{"formula": "OsP4", "sg": "P-1", "xc": "r²SCAN+rVV10", "unit cell volume (Z = 2) [Å³]": 162.2}